At the GGA-PBEsol level, Pb5 S6 in C2/m shows a unit cell volume (22 atoms) of 575.3 Å³ and a volume per atom of 26.15 Å³.